1. Ag2HgGeS3Te in Cm: HSE06 volume of the conventional unit cell 404.4 Å³, number of atoms in the cell 16
2. Tl3BiNp2O9 in P-3m1: r2SCAN+U cell volume V 244.5 Å³, number of atoms in the cell 15
3. Pb1 Sn2 Te4 Zn1 in C2/m: HSE06 unit cell volume (Z = 2) 489.1 Å³
4. Sb1 Sc2 Se1 in R-3m: r2SCAN unit cell volume (hexagonal axes) 274.1 Å³, number of formula units Z 3